Computed values

MgAs2 (I4122), missing arsenic atom
functional: r2SCAN with HSE06 band edges
(+/−) defect level above the top of the valence band: 1.04 eV
(+/−) defect level below the bottom of the conduction band: 0.45 eV

SrMgAuGa (R3m)
functional: MACE-MPA-0 (machine-learned potential)
mean atomic volume: 26 A^3/atom

(010)-oriented Li3SbNi2O6 surface (C2/m), slab thickness = 8.9 Å
functional: r2SCAN
net magnetization: 0.3 Bohr magnetons per atom

Ca4CuAuN2 (Amm2)
functional: r2SCAN
orbital-resolved DOS at EF for Ca 3d (eV⁻¹ per Ca atom): 0.049
orbital-resolved DOS at EF for Cu 3d (eV⁻¹ per Cu atom): 0.021
orbital-resolved DOS at EF for Au 5d (eV⁻¹ per Au atom): 0.011
orbital-resolved DOS at EF for N 2p (eV⁻¹ per N atom): 0.065

Y3Ni2In4 (P-6)
functional: r2SCAN
optical absorption per unit volume of a small spherical particle in water between 400 and 700 nm: 13 μm²/μm³
optical absorption per unit volume of a small spherical particle in water between 700 and 1350 nm: 4.6 μm²/μm³

Sc5AlB2N8 (P3m1), under 3 GPa pressure
functional: r2SCANh
computed min. direct gap: 3.099 eV

Na2Ni2ZrS4 (P-1)
functional: r2SCAN
sodium electric field gradient (Vzz): -0.41 ×10²¹ V/m²
η of the EFG at Na: 0.43
magnitude of the Na quadrupole coupling constant: 1.04 MHz
highest nuclear quadrupole resonance frequency of sodium: 0.534 MHz
nickel electric field gradient (Vzz): 6.80 ×10²¹ V/m²
η of the EFG at Ni: 0.08

V6WSi (Pm-3), molybdenum-for-vanadium substitution, substitution level 1/24
functional: PET-MAD-S 1.6 (machine-learned potential)
substitutional energy: -0.2 eV

LaCo2In (Pmma)
functional: r2SCAN
worst-axis resistivity scaling figure of merit ρ0 × λ: 37.7 ×10⁻¹⁶ Ω m²

C2H4N2Se2 (P21/c), under 1 GPa pressure
functional: r2SCAN+D3(BJ)
remark: doubtful
reciprocal of the direction-averaged inverse hole effective mass: 1.829 m_e

Sr2CoAlO5 (Ima2)
functional: r2SCAN
net magnetization: 0.0 Bohr magnetons per atom

C19H20O4 (P1)
functional: r2SCAN+rVV10
electron effective mass: 29.00 m_e

pyrite-type GeN2, missing germanium atom
functional: r2SCAN with HSE06 band edges
ZPL (e⁻ capture at q = -3): 2.04 eV
lattice reorganization energy λ (e⁻ capture, initial q = -3): 0.26 eV
avg. phonon energy (e⁻ capture at q = -3): 73 meV
Huang–Rhys factor S (lower bound, electron capture, q = -3): 3.5
classical nonradiative multiphonon (NMP) barrier for electron capture in charge state -3: 3.11 eV
photoluminescence peak energy for radiative recombination of a conduction-band electron with the defect in charge state -3: 1.78 eV

Ba3MnAs3 (Cmce)
functional: r2SCAN+rVV10
magnetic moment at the Mn site: 3.81 Bohr magnetons

Al3HfRh8 (P3m1)
functional: r2SCAN+rVV10+SOC
mean atomic volume: 15 A^3/atom

Sr3Sn2O7 (I4/mmm), electron carriers
functional: HSE06+SOC
(PF/τ)_max (300 K): 2.5 ×10¹⁰ W/(m K² s)
(PF/τ)_max (600 K): 6.8 ×10¹⁰ W/(m K² s)
(PF/τ)_max (900 K): 12 ×10¹⁰ W/(m K² s)

Pt2HfO6 (P-31m)
functional: r2SCAN
formation energy relative to the convex hull: 69 meV atom⁻¹
cohesive energy: 5.48 eV atom⁻¹
D_calc: 10.78 g/cm³
E_form (SOC): -1.636 eV atom⁻¹

SrInPuCl6 (P-31c)
functional: r2SCAN+rVV10 shifted to the HSE06 gap
E_onset (direct absorption, α = 1/μm): 3.56 eV
computed absorption onset energy minus bandgap: 0.31 eV
E_onset (direct absorption, α = 10/μm): 5.74 eV
linear absorption coefficient (direct transitions, 589 nm): 0.00 per μm
ideal solar cell efficiency for a 0.5 μm thick absorber with direct absorption only: 0.6 %

TiV5W4 (P4/mmm)
functional: r2SCAN
mean atomic volume: 15 A^3/atom

NaPb2GaO6 (R3)
functional: r2SCAN
energy separation ΔE to the next valence band: 0.00 eV

Ag2SnF8 (C2/m)
functional: r2SCAN
average Bader volume of Ag: 15.3 Å³
average Bader volume of Sn: 9.3 Å³
average Bader volume of F: 14.3 Å³

Pt(001)/GaPO4(01−12)
functional: r2SCAN+rVV10 with HSE06 band edges
electron injection barrier: 2.71 eV

clinopyroxene SrCoGe2O6
functional: HSE06
mean atomic volume: 13 A^3/atom

Ca2NiCuSn4 (Amm2)
functional: r2SCAN
Sn 5p PDOS per atom integrated over occupied states: 3.2
Sn 5p-band center vs. EF (occupied states): -2.86 eV

Au7Al (P-1)
functional: r2SCAN+SOC
remark: doubtful: it includes the strain energy of another functional's geometry
ΔEf: -0.1 eV atom⁻¹

MgCu4Zn (F-43m)
functional: r2SCAN
modulus of rigidity (G): 36.7 GPa
modulus of elasticity in tension: 99.5 GPa
Poisson's ratio σ: 0.36
D_calc: 7.12 g/cm³
bulk modulus of elasticity: 115 GPa
elastic anisotropy (universal index): 0.42

Rh3Ga (Pmmn)
functional: HSE06
computed band-gap energy: 0.0 eV

BaAg2GeSe2S2 (C2)
functional: r2SCAN+rVV10
silver electric field gradient (Vzz): 11.2 ×10²¹ V/m²
η of the EFG at Ag: 0.03
barium electric field gradient (Vzz): -2.48 ×10²¹ V/m²
η of the EFG at Ba: 0.23
magnitude of the Ba quadrupole coupling constant: 14.2 MHz
highest nuclear quadrupole resonance frequency of barium: 7.14 MHz

C14H19NO4 (P-1)
functional: r2SCAN+rVV10 shifted to the HSE06 gap
static refractive index n(0): 1.70
ε∞: 2.90
optical constant n at 589 nm: 1.74
Δn (long-wavelength limit): 0.231
birefringence at 589 nm: 0.270
Abbe no.: 28

V3MoRu (C2/m)
functional: r2SCAN
modulus of rigidity (G): 110 GPa
modulus of elasticity in tension: 288 GPa
Poisson's ratio σ: 0.30
D_calc: 8.51 g/cm³
bulk modulus of elasticity: 246 GPa
elastic anisotropy (universal index): 0.34

(010)-oriented BaSnO2 surface (P21/c)
functional: r2SCAN
VBM depth below vacuum: 3.6 eV

Tb2Ti2O5S2 (I4/mmm)
functional: r2SCAN
remark: 4f levels left out
formation energy relative to the convex hull: 0.0 meV atom⁻¹
D_calc: 5.65 g/cm³